r2SCAN with hybrid band edges gives a-Ti<sub>0.6</sub>Ca<sub>0.4</sub>O<sub>1.16</sub>N<sub>0.29</sub> on a GaN substrate (remark: a learned potential made the glass) a VBO (semiconductor relative to the insulator) of -0.126 eV.

r2SCAN with HSE06 band edges gives the crystalline MoC–a-Al<sub>2</sub>O<sub>3</sub> interface, with 2 O/nm² at the interface (remark: a learned potential made the glass; doubtful) a p-type barrier height of 3.913 eV.

r2SCAN with hybrid band edges predicts that amorphous Ga0.8Hf0.2O1.6 on GaN (remark: a learned potential made the glass) has a VBO (semiconductor relative to the insulator) of 1.123 eV.

r2SCAN with hybrid band edges gives a-Al<sub>0.5</sub>Zr<sub>0.5</sub>O<sub>1.07</sub>N<sub>0.46</sub> on a 4H-SiC substrate (remark: a learned potential made the glass) a VBO (semiconductor relative to the insulator) of 1.32 eV.

r2SCAN with HSE06 band edges predicts that the La<sub>3</sub>Al–a-Al<sub>2</sub>O<sub>3</sub> interface (remark: a learned potential made the glass; doubtful) has a p-type barrier height of 5.00 eV.

r2SCAN with HSE06 band edges predicts that the LaSb–a-SiO<sub>2</sub> interface (remark: a learned potential made the glass; doubtful) has a p-type barrier height of 6.12 eV.

r2SCAN with HSE06 band edges gives Fe<sub>3</sub>Si on CdS (000-1) (remark: this method failed a lab check: a barrier's change between two contacts on one III–V crystal; this method failed a lab check: a barrier's change between two nitrides or other such compounds on Si or Ge) a p-type barrier height of 2.05 eV.

r2SCAN+rVV10 with HSE06 band edges predicts that monolayer PbI2 on Ta(110) (remark: the sheet didn't stay whole; this method failed a lab check: a barrier's change between two contacts, against spectra) has a p-type barrier height of 1.632 eV.